First-principles data

Task: estimate the r²SCAN result for TbAs (Fm3̄m, cubic).
Answer: energy above the hull (EAH) 0.0 meV/atom, density of states at the Fermi level 0.08 per eV per atom, band-structure Sommerfeld coefficient γ_band 0.40 mJ/(mol K²) and volumetric mass density 7.82 g/cc